formula & space group & case & method & CBM depth below vacuum [eV] \\
\hline
CdZn4Se4Te & R3m & (11-20) surface, 4.1 Å film & r2SCAN & 3.2 \\
(110) Zn₂CdO₃ surface & Cmc2₁ & 10.1 Å film & PBEsol+D3 & 4.9 \\